DFT results

r2SCAN predicts that orthorhombic CrAsSe in Pca2₁ has a mean electron mass of 0.73 electron masses.
r2SCAN gives tetragonal GaTiVO₆ in P4₂nm a mean electron mass of 2.70 electron masses.
r2SCAN gives tetragonal Sr₂BiTaO₆ in P4mm a mean electron mass of 1.20 electron masses.
r2SCAN predicts that monoclinic Na₃Al(HPO₄)(PO₄)(OH) in C2/m has a mean electron mass of 0.53 electron masses.
PBEsol predicts that trigonal Ca₃Sc₃Si₂TaO₁₄ in P321 (remark: doubtful) has a mean electron mass of 5.05 electron masses.
r2SCAN gives trigonal AgPt₂Se₃ in P3̄m1 a mean electron mass of 0.20 electron masses.
r2SCAN predicts that monoclinic Pu(OH)₂Cl in P2₁/m has a mean electron mass of 6.70 electron masses.
r2SCAN+rVV10 predicts that monoclinic Mo₂SeTe₃ in Cm has a mean electron mass of 0.58 electron masses.
r2SCAN predicts that NiCoCr4S8 in F-43m has a mean electron mass of 3.10 electron masses.
r2SCAN gives monoclinic In₂S₃ in C2/m a mean electron mass of 0.14 electron masses.
r2SCAN gives CaScAlSiO6 in C2 a mean electron mass of 4.90 electron masses.
r2SCAN+rVV10 predicts that Hg3SiTe2F6 in C2/m has a mean electron mass of 0.41 electron masses.
TM predicts that monoclinic Y₃Sc₂InN₆ in C2/m (remark: doubtful) has a mean electron mass of 0.31 electron masses.
r2SCAN gives trigonal LiRhS₂ in P3̄m1 a mean electron mass of 0.63 electron masses.
r2SCAN+U gives rhombohedral LaCrF₆ in R3̄m a mean electron mass of 9.00 electron masses.
r2SCAN+rVV10 predicts that monoclinic C₂H₅ClN₄ in P2₁/c has a mean electron mass of 8.50 electron masses.
r2SCAN+rVV10 predicts that Pb4GeTe5 in I4 has a mean electron mass of 0.25 electron masses.
optPBE-vdW predicts that monoclinic Au₂ZnSiSe₂S₂ in C2 has a mean electron mass of 0.24 electron masses.
r2SCAN+rVV10 gives Cd5Te4S in R3m a mean electron mass of 0.13 electron masses.
r2SCAN+rVV10 predicts that triclinic C₂₆H₂₄Cl₆Ga₂P₂ in P1̄ has a mean electron mass of 4.60 electron masses.
r2SCAN predicts that tetragonal Sn₂OF₂ in P4₂/nmc has a mean electron mass of 0.62 electron masses.
PBEsol predicts that orthorhombic Ga₂SeTe₂ in Imm2 (+2.25% uniaxial strain along [100]) (remark: doubtful) has a mean electron mass of 0.11 electron masses.
r2SCAN+D3(BJ) predicts that monoclinic Bi₄As₄Se₈TeS₃ in Pm has a mean electron mass of 0.17 electron masses.
r2SCAN predicts that cubic K₂LiIrF₆ in Fm3̄m has a mean electron mass of 3.00 electron masses.
r2SCAN gives monoclinic LiScAs₂O₇ in C2 a mean electron mass of 0.62 electron masses.
r2SCAN+rVV10 predicts that cubic Ba₂TiSnO₆ in Fm3̄m (remark: doubtful) has a mean electron mass of 3.02 electron masses.
r2SCAN predicts that fassinaite (Pb₂(CO₃)(S₂O₃)) has a mean electron mass of 0.82 electron masses.
rSCAN predicts that tetragonal BeCu₂SnTe₄ in I4̄ (remark: doubtful: the gap is so narrow that the bands may be inverted) has a mean electron mass of 0.19 electron masses.
r2SCAN gives dolomite-type SrSn(BO₃)₂ in R3̄ a mean electron mass of 0.66 electron masses.
r2SCAN+rVV10 gives C5H6Cl2HgI2N2 in P-1 a mean electron mass of 1.70 electron masses.
r2SCAN+rVV10 gives orthorhombic Tl₅PS₄Cl₂ in Amm2 a mean electron mass of 0.44 electron masses.
r2SCAN predicts that CrTh3N6 in Cmc21 has a mean electron mass of 4.70 electron masses.